Calculations on FeNi₃Cu₄ (C2/m, monoclinic) with r2SCAN yield a formation energy per atom of 0.03 eV per atom.
With r2SCAN, we obtain for Zn₂AlCr₃S₈ (R-3m, rhombohedral) (calculated at 300 K) a phonon thermal conductivity (κph) of 19 W/mK, an isotopically pure lattice thermal conductivity of 19 W/mK, a κ_lat (grain size 100 nm) of 7.4 W/mK, a lattice thermal diffusivity (D_lat) of 9.1 mm²/s, a CV of 2.03 MJ/(m³ K) and a heat-capacity-weighted anharmonic phonon linewidth as a percentage of frequency of 0.72.
With r2SCAN+rVV10, we obtain for cubic TmN (100) on a rhombohedral Ga₂O₃ (10-11) substrate a work of separation (WoS) of 1.91 J m-2, a smallest cross-interface atomic separation of 1.96 Å and an interface dipole potential step ΔV of -2.58 eV.
With r2SCAN, we obtain for TlZnPdF₆ (Imma, orthorhombic) an atomic volume of 16.0 Å³ per atom.
Calculations on ScTiPd4 (Cmcm) with r2SCAN yield a color coordinate L* of 76, an a* value of 3, a colour coordinate b* of -3 and a C*ab of 4.
With PET-OMat-S (machine-learned potential), we obtain for InGa5P6 (Pmm2) (remark: without LO-TO splitting) a top zone-centre optical mode of 370 cm⁻¹.
With r2SCAN+rVV10, we obtain for HgHfSe₂ (R3m, rhombohedral) a valence-band hole effective mass within the ab plane of 0.71 mₑ and a hole effective mass along the c axis of 8.4 mₑ.
Calculations on YPt₄In (F-43m, cubic) with r2SCAN yield an electron occupation of the 4d subshell per yttrium atom of 2.1, an EF-referenced center of mass of the occupied Y 4d partial DOS of -3.47 eV, an electron occupation of the 5d subshell per platinum atom of 9.0, an EF-referenced center of mass of the occupied Pt 5d partial DOS of -3.54 eV, an electron occupation of the 5s subshell per indium atom of 1.3 and an EF-referenced center of mass of the occupied In 5s partial DOS of -5.64 eV.
With r2SCAN+rVV10, we obtain for Fm-3m PbF2(111) on P63/mmc WSe2(0001) a work of separation (WoS) of 0.300 J m-2, a smallest cross-interface atomic separation of 3.24 Å and an interface dipole potential step ΔV of 0.0753 eV.
Calculations on C₉H₁₁Br₂NO₅ (P-1, triclinic) with r2SCAN+rVV10 shifted to the HSE06 gap yield a principal refractive index at 589 nm (38° from a) of 1.70, a principal refractive index at 589 nm (axis inclined 21° to c) of 1.73 and a 589 nm refractive index along an indicatrix axis inclined at 17° to b of 1.75.
With r2SCAN+rVV10, we obtain for C₄H₆N₂O₄ (P-1, triclinic) a calculated band gap of 3.44 eV.
Calculations on substitutional Se on the P site in CrNi₅P (P4/mmm, tetragonal) (sublattice concentration 1/4) with PBEsol+DMFT yield a max. long-lived d moment (PM state) of 3.350 Bohr magnetons and a maximum short-time (τ = 0) d-shell moment of 3.645 Bohr magnetons.
Calculations on Sc₂Rh₃Ga (R-3m, rhombohedral) with r2SCAN yield an atomic volume of 16.2 Å³ per atom.
Calculations on Sr₃Cu₃(PO₄)₄ (C2/c, monoclinic) with HSE06 yield an ion-clamped dielectric constant of 2.82, a refractive index (RI) of 1.68, a n_max − n_min of 0.056, a below-bandgap Fresnel reflectance of 0.064 and an electronic polarizability αe of 30.9 Å³ per formula unit.
Calculations on C4H10BrNO (P21/c) with r2SCAN+rVV10 yield an E_hull of 153 meV/atom, a crystal binding energy relative to isolated atoms of 4.05 eV per atom and a D_calc of 1.83 g/cm^3.
With r2SCAN+U, we obtain for Y4U2O11 (C2) a magnetic moment per atom of 0.12 μB/atom.
With PBEsol, we obtain for BeHg3Te4 (P-4m2) an elastic modulus C44 of 23.60 GPa, an isotropic Poisson ratio (VRH) of 0.335, a polycrystalline longitudinal sound velocity of 3.022 km s⁻¹, a transverse wave speed cT in a polycrystalline solid of 1.506 km s⁻¹ and a Debye temperature from elastic constants of 159.9 K.
With r2SCAN+rVV10 with HSE06 band edges, we obtain for a tetragonal In (101)/tetragonal LaSF (001) Schottky contact (remark: this method failed a lab check: a barrier's change between two metals on one substrate) a ΦBn of -0.133 eV and a ΦBp of 2.49 eV.
Calculations on positive charge carriers (holes) in Zn₂Mo₃O₈ (P6₃mc, hexagonal) with HSE06 + spin-orbit coupling (remark: The holes are so heavy that they may hop rather than move in bands, which the calculation assumes) yield a thermoelectric power (TEP) at 900 K with doping of 1e+18 per cubic centimetre of 876 uV/K, a thermoelectric power (TEP) at 900 K with doping of 1e+19 per cubic centimetre of 678 uV/K, a thermoelectric power (TEP) at 900 K with doping of 1e+20 per cubic centimetre of 480 uV/K and a thermoelectric power (TEP) at 900 K with doping of 1e+21 per cubic centimetre of 280 uV/K.
Calculations on amorphous Mg36Al35Hf29 oxide with r2SCAN+rVV10 (remark: a learned potential made the glass) yield a material density of 5.46 g/cm^3.
Calculations on substitutional Au on the Si site in SiN₁.₃₃₃ glass (site-averaged) with HSE06 (remark: this method missed its lab check in oxides; a learned potential made the glass) yield a 0 → -1 charge transition level above the valence band top, atoms fixed in the relaxed structure of charge state 0 of 2.06 eV, a vertical transition level (0 → -1), depth below the conduction band minimum of 2.23 eV, a -1 → -2 charge transition level above the valence band top, atoms fixed in the relaxed structure of charge state -1 of 3.15 eV, a vertical transition level (-1 → -2), depth below the conduction band minimum of 1.14 eV, a -2 → -1 charge transition level above the valence band top, atoms fixed in the relaxed structure of charge state -2 of 1.32 eV and a vertical transition level (-2 → -1), depth below the conduction band minimum of 2.89 eV.
With r2SCAN+rVV10 with HSE06 band edges, we obtain for the I vacancy in ThNI (P4/nmm, tetragonal) (remark: further charges may be stable) a ZPL position for hole capture by a center of charge 0 of 2.73 eV, an E_rel (h⁺ capture at q = 0) of 0.48 eV, an average vibrational quantum for hole capture by a center of charge 0 of 44 meV, a S (Huang–Rhys, lower bound) for h⁺ capture at q = 0 of 10.9, a classical hole capture barrier from the configuration coordinate diagram (initial charge 0) of 2.60 eV and a PL peak position for radiative hole capture by the 0 charge state of 2.24 eV.
With r2SCAN, we obtain for BaRu₆O₁₂ (P4/n, tetragonal) an rms thermal displacement of Ba atoms parallel to c at 298 K of 0.112 Å, a root mean square atomic displacement (Ba, ⊥ c, 298 K) of 0.100 Å, an rms thermal displacement of Ru atoms parallel to c at 298 K of 0.050 Å, a root mean square atomic displacement (Ru, ⊥ c, 298 K) of 0.063 Å, an rms thermal displacement of O atoms parallel to c at 298 K of 0.067 Å and a root mean square atomic displacement (O, ⊥ c, 298 K) of 0.077 Å.
Calculations on orthorhombic InVO₄ (+1.5% biaxial (100) strain at constant perpendicular cell length) with r2SCAN yield a lowest optical-branch frequency at the BZ center (negative for an imaginary mode) of 109.5 cm⁻¹, an average high-frequency dielectric constant of 3.834 and an orientationally averaged refractive index in the long-wavelength limit of 1.958.
Calculations on electrons as charge carriers in Sr₂Mg(BO₃)₂ (C2/m, monoclinic) with r2SCAN + spin-orbit coupling yield a max. power factor/τ (Seebeck magnitude ≥ 100 μV/K, T = 600 K) of 10 ×10¹⁰ W/(m K² s).
With r2SCAN and HSE06, we obtain for Y₃RuO₇ (Amm2, orthorhombic) a maximum thickness-shear-mode (TSM) coupling coefficient k² of 19.8 %, a largest thin-film piezoelectric coefficient e31,f of 2.74 C/m2 and a highest piezoelectric harvester figure of merit of 20.2 GPa.
With r2SCAN+U+rVV10, we obtain for C4H14Br2N2NiO6 (P21/c) an EFG Vzz (N) of 1.90 ×10²¹ V/m², an electric field gradient asymmetry η at the nitrogen nucleus of 0.18, an absolute value of the nuclear quadrupole coupling constant of nitrogen of 0.941 MHz, a highest-frequency N NQR line of 0.748 MHz, an EFG Vzz (Ni) of 1.95 ×10²¹ V/m² and an electric field gradient asymmetry η at the nickel nucleus of 0.60.
Calculations on tetragonal HfH₂ with r2SCAN yield a Drude plasma frequency of 4.1 eV, a r.m.s. band velocity at the Fermi level of 0.60 ×10⁶ m/s, an Allen–Dynes logarithmically averaged phonon energy of 16 meV, a ħω̄_2 of 62 meV, a λ⟨(ħω)²⟩ of 880 meV² and an energy below which phonons contribute 50% of the EPC constant λ of 12 meV.
With r2SCAN+rVV10, we obtain for PdBrF (R-3m) a formation energy per atom of -0.85 eV per atom.
With HSE06 + spin-orbit coupling, we obtain for electrons as charge carriers in TlPO₃ (P2₁/c, monoclinic) a thermoelectric power (TEP) at 600 K with doping of 1e+18 per cubic centimetre of -576 uV/K, a thermoelectric power (TEP) at 600 K with doping of 1e+19 per cubic centimetre of -378 uV/K, a thermoelectric power (TEP) at 600 K with doping of 1e+20 per cubic centimetre of -187 uV/K and a thermoelectric power (TEP) at 600 K with doping of 1e+21 per cubic centimetre of -43 uV/K.
With r2SCAN and r2SCAN+rVV10, we obtain for Ba₂ZnAsN (P2₁/m, monoclinic) a frequency of the highest polar LO mode of 604 cm⁻¹.
Calculations on Co₈Pt (I4/mmm, tetragonal) (+1% axial strain along [110] at fixed cross-section) with MACE-MPA-0 (machine-learned potential) yield an energy relative to the unstrained structure of 1.090 meV/atom and a uniaxial tensile stress (negative in compression) of 3.001 GPa.